First-principles data

Crystal, Symmetry, Functional, Im ε_inter at ħω = 0.5 eV, Im ε_inter at ħω = 0.75 eV, Im ε_inter at ħω = 1 eV, Im ε_inter at ħω = 1.25 eV, Im ε_inter at ħω = 1.5 eV, Im ε_inter at ħω = 2 eV
Mg₁₅Ga, P6̄m2, r2SCAN, 164, 112, 85, 53, 28, 10